1. tetragonal LaNi2GeAs in P4/nmm: r2SCAN a-axis plasma energy 4.7 eV, ħω_p,c 3.7 eV
2. cubic CaPtSi in P2_13: r2SCAN Drude plasma energy 2.9 eV, vF,rms 0.62 ×10⁶ m/s, N(EF) for both spins 0.18 per eV per atom, electron–phonon coupling constant λ 0.20, transport EPC parameter 0.20, energy below which phonons contribute 50% of the transport coupling constant λtr 14 meV